Simulation summary

Formula  Space group  Method  Result
Ca9Bi3N2  P-3m1  r²SCAN+rVV10  orbital-resolved DOS at EF for Ca 3d (eV⁻¹ per Ca atom) 0.26; orbital-resolved DOS at EF for Bi 6s (eV⁻¹ per Bi atom) 0.019; orbital-resolved DOS at EF for Bi 6p (eV⁻¹ per Bi atom) 0.035; orbital-resolved DOS at EF for N 2p (eV⁻¹ per N atom) 0.014
Ba4SrTiNb2O12  R-3m  r2SCAN  net spin moment 0.00 Bohr magnetons per atom